formula  symmetry  method  remark  result
Ba2Sb2O7  No. 12  MACE-MPA-0 (machine-learned potential)  -  unit cell volume (22 atoms) 458.5 Å³
BaB5C2N2H3  No. 7  r²SCAN  -  cell volume 263.9 Å³; number of formula units Z 2
AlWCO  No. 156  PET-OMAD-S (machine-learned potential)  -  conventional cell volume 46.01 Å³; number of formula units Z 1
Li4FeNb3O12  No. 146  r²SCAN  -  unit cell volume (hexagonal axes) 605.4 Å³; number of formula units Z 3; volume per atom 10.09 Å³
Cd3SSe2  No. 156  GGA-PBEsol  -  unit cell volume 323.5 Å³; number of atoms in the cell 12
rocksalt ZrN  -  PET-OMAD-S (machine-learned potential)  -  conventional cell volume (8 atoms) 94.22 Å³; volume per atom 11.78 Å³
AgCuNiSn  No. 160  MACE-MPA-0 (machine-learned potential)  -  cell volume V (hexagonal axes) 375.2 Å³; number of formula units Z 6
Sr4ZnFe3O12  Im-3m  r2SCAN+U  -  unit cell volume (Z = 2) 458.8 Å³
ZrPb2CGe2  No. 119  r²SCAN  -  volume of the conventional unit cell 283.6 Å³; number of atoms in the cell 12; volume per atom 23.64 Å³
Li2PbF6  No. 146  r²SCAN  -  conventional cell volume (hexagonal axes, 27 atoms) 329.0 Å³; volume per atom 12.19 Å³
AgNiCuAl  Pmmm  optPBE-vdW  -  volume of the conventional unit cell (4 atoms) 54.96 Å³
SrScAgSSe2  No. 63  PET-OMat-S (machine-learned potential)  -  unit cell volume (24 atoms) 560.0 Å³; volume per atom 23.33 Å³
FeCoNiPt  No. 47  EAM (force field)  -  volume of the conventional unit cell 46.91 Å³; number of atoms in the cell 4
Zr2Ti3MoC6  No. 123  HSE  -  unit cell volume 132.1 Å³; number of atoms in the cell 12
zinc-blende SnC  F-43m  GGA-PBE  -  conventional cell volume (8 atoms) 131.7 Å³
YSc2InN4  P1  DFT-LDA  -  unit-cell volume (16 atoms) 193.8 Å³
CsRb3Cd4Cl12  No. 204  r2SCAN+rVV10  -  unit cell volume 1106 Å³; number of formula units Z 2
Y3NbO7  No. 63  GGA-PBEsol  -  volume of the unit cell (44 atoms) 563.0 Å³
KLiF2  No. 166  r²SCAN  -  cell volume (hexagonal axes) 241.9 Å³; number of formula units Z 3
CaCo2B2  No. 139  r²SCAN  -  unit-cell volume 123.7 Å³; number of formula units Z 2
ZrGe2CuN  P4/mmm  r2SCAN+SOC  -  volume of the unit cell 77.94 Å³; number of formula units Z 1
Rb2Au2HfTe4  C2/m  r²SCAN  -  volume of the conventional unit cell 570.5 Å³; number of atoms in the cell 18; volume per atom 31.69 Å³
MoPd7  I4/mmm  revTPSS  -  unit cell volume 233.3 Å³; number of atoms in the cell 16; volume per atom 14.58 Å³
BiSc7In8Se16  C2/m  HSEsol  -  unit cell volume (Z = 2) 1608 Å³
Ba2Ca2ZnCu  No. 38  r²SCAN  -  volume of the unit cell (Z = 2) 454.5 Å³
MgMnPt2  No. 65  r²SCAN  -  volume of the conventional unit cell (Z = 2) 120.9 Å³
KTaSe3  No. 221  GGA-PBEsol  -  conventional cell volume 128.7 Å³; number of formula units Z 1
In5P2AsNSb  No. 8  r²SCAN  -  unit cell volume (20 atoms) 507.4 Å³
CaLa2GeN  No. 123  PET-MAD-S 1.6 (machine-learned potential)  -  cell volume V (5 atoms) 120.4 Å³
Na2ThSb2  P-3m1  PET-OMat-S (machine-learned potential)  -  unit cell volume (5 atoms) 160.5 Å³; volume per atom 32.10 Å³
double perovskite Sr2IrCuO6  -  SevenNet-0 (machine-learned potential)  not the ground state; doubtful: it relaxed to a cell whose proportions differ from the given one's by over 8%  unit cell volume 252.8 Å³; number of formula units Z 2; volume per atom 12.64 Å³
Ga3AlBAs5  No. 160  r2SCAN+SOC  -  cell volume (hexagonal axes, Z = 3) 630.5 Å³